DFT results

Within SOGGA, a neutral C interstitial in La2AuGa7 in P-4m2 (30-atom cell) is found to have a DOS within ~0.4 eV of E_F of 0.318 states/eV per atom.